According to r2SCAN+rVV10, V2MoO8 (space group P1) has a ρ_calc of 3.31 g/cm³, an E_hull (compound itself excluded from the hull) of 63 meV per atom and a cohesive energy per atom of 5.80 eV/atom.

At the r2SCAN level, GdPdHg (space group P-62m) shows a formation energy per atom of -0.73 eV/atom.

According to r2SCAN, LuGeF7 (space group P2_1/c) has a net magnetic moment μ of 0.00 μB per atom.

At the r2SCAN level, Li3As (space group Fm-3m) shows a ρ_calc of 2.832 g/cm³. When Li3As (hexagonal, P63/mmc) is measured, the density is 2.42 g/cm³ (calculated from crystal structure).